According to r2SCAN, PaTcSn (space group No. 189) has a total magnetic moment per atom of 0.10 μ_B/atom.
According to r2SCAN+rVV10, SrCa2InO (space group P4/mmm) has a bare plasma frequency ωpl of 3.21 eV, a Fermi velocity vF (rms) of 4.30 ×10⁵ m/s, a ρλ of 23.6 ×10⁻¹⁶ Ω m², a smallest intraband plasma frequency of 1.80 eV, a highest plasma frequency ωp in any direction of 3.72 eV and a ρ0λ along the best axis of 17.1 ×10⁻¹⁶ Ω m².
At the r2SCAN level, a neutral erbium vacancy in BaErCuS3 (space group No. 63) (Er-rich) shows an unrelaxed defect formation energy of 8.97 eV.
At the r2SCAN+rVV10 level, the monoclinic tungsten trioxide-type WO3(001)–Nb(110) interface (remark: this method failed its lab check) shows a work of separation W_sep of 2.70 J m-2, a work of adhesion Wad (at most 2γ_metal) of 2.70 J m-2 and an angle of contact of 85 degrees.
According to HSE06, the MnPd3Ga2(110) surface (space group No. 123) (4.4 Å film) has a calculated energy gap of 0.00 eV.
At the the study of adsorption in HSE06+D4 (starting from r2SCAN's structures) level, the Ba2CaO3(10-12) surface (space group No. 164) shows a HSE06+D4 adsorption energy of hydrogen of 0.19 eV.
According to r2SCAN, La4FeAu (space group C2/c) has a g(EF) of 0.89 per eV per atom.
At the r2SCAN level, Gd3LuV4O16 (space group No. 21) shows a gadolinium 5d occupation number per atom of 1.1, a Gd 5d-band center vs. VBM (occupied states) of -2.55 eV, a gadolinium 4f occupation number per atom of 7.1, a Gd 4f-band center vs. VBM (occupied states) of -1.86 eV, a lutetium 5d occupation number per atom of 1.1 and a Lu 5d-band center vs. VBM (occupied states) of -2.58 eV.
At the TASK level, Rb2Au6SnPb (space group No. 160) shows a median photon energy hν for optical transitions of 1.183 eV.
At the r2SCAN level, CaSi3 (space group No. 139) shows a Tc with μ* = 0.10 of 3.4 K and a Tc with μ* = 0.16 of 1.1 K.
According to HSE06, RhSi2 (space group No. 225) has a calculated energy gap of 0.00 eV.
At the r2SCAN+rVV10 level, BaSe3 (space group No. 113) shows a single-axis rms displacement u_rms (Ba, 298 K) of 0.117 Å and a single-axis rms displacement u_rms (Se, 298 K) of 0.113 Å.